First-principles data

crystal & space group & theory & result \\
\hline
NiGaSb & No. 166 & r2SCAN & volume of the unit cell (hexagonal axes, 18 atoms) 321.5 Å³ \\
Al$_3$Si$_7$C$_8$N$_2$ & No. 115 & r2SCAN & volume of the unit cell 210.8 Å³; number of formula units Z 1 \\
La$_2$ScAlO$_6$ & No. 123 & MACE-MPA-0 (machine-learned potential) & volume of the unit cell 122.9 Å³; number of formula units Z 1; volume per atom 12.29 Å³ \\
gamma-AgI & - & PET-MAD-S 1.6+D3(BJ) (machine-learned potential) & volume of the unit cell (8 atoms) 277.5 Å³; volume per atom 34.69 Å³ \\
Ca$_2$MgNpO$_6$ & No. 14 & r2SCAN & volume of the unit cell 252.8 Å³; number of atoms in the cell 20 \\
Sb$_2$O$_2$BrI & No. 99 & PBE+D3(BJ) & volume of the unit cell 128.1 Å³; number of atoms in the cell 6 \\
Ag$_3$Sb$_4$Te$_8$ & No. 166 & r2SCAN+rVV10 & volume of the unit cell (hexagonal axes) 1306 Å³; number of formula units Z 3 \\
Si$_7$C$_3$ & No. 44 & PET-OMat-S (machine-learned potential) & volume of the unit cell 289.3 Å³; number of formula units Z 2; volume per atom 14.47 Å³ \\
BaSn4Te5 & R-3m & r2SCAN & volume of the unit cell (hexagonal axes) 1040 Å³; number of atoms in the cell 30 \\
TaPbSe$_2$ & No. 187 & SevenNet-0 (machine-learned potential) & volume of the unit cell 99.78 Å³; number of atoms in the cell 4 \\
CsBaP & No. 216 & r2SCAN & volume of the unit cell (12 atoms) 502.7 Å³ \\
V$_2$Au & No. 12 & r2SCAN & volume of the unit cell (Z = 4) 175.3 Å³ \\
CaYPd$_4$Si$_2$P$_2$ & No. 99 & SCAN & volume of the unit cell (Z = 1) 165.6 Å³ \\
CrN & No. 139 & SevenNet-0 (machine-learned potential) & volume of the unit cell (Z = 2) 35.92 Å³ \\
Pd$_6$AlGe$_2$ & No. 189 & PBE & volume of the unit cell (9 atoms) 138.1 Å³ \\
RhNiAl & P3m1 & LDA & volume of the unit cell (6 atoms) 75.47 Å³ \\
MgFe$_2$Cl$_8$ & No. 12 & r2SCAN+U+rVV10 & volume of the unit cell 564.7 Å³; number of formula units Z 2; volume per atom 25.67 Å³ \\
W$_2$Br$_3$Cl$_3$ & No. 38 & r2SCAN+U+rVV10 & volume of the unit cell 441.9 Å³; number of formula units Z 2; volume per atom 27.62 Å³ \\
Na$_2$SrSiS$_4$ & No. 121 & PBEsol & volume of the unit cell 368.5 Å³; number of atoms in the cell 16; volume per atom 23.03 Å³ \\
WC-type NbN & - & PBE & volume of the unit cell (Z = 1) 21.73 Å³; volume per atom 10.87 Å³ \\
K5AuO2Se & P4/mmm & BLYP & volume of the unit cell (Z = 1) 275.5 Å³ \\
Ag2InGaSeTe3 & P1 & PBEsol & volume of the unit cell (8 atoms) 239.2 Å³ \\
Sc$_2$AgCu & No. 63 & r2SCAN & volume of the unit cell 295.9 Å³; number of atoms in the cell 16; volume per atom 18.49 Å³ \\
Ta$_5$Cr & No. 12 & r2SCAN & volume of the unit cell 204.1 Å³; number of formula units Z 2 \\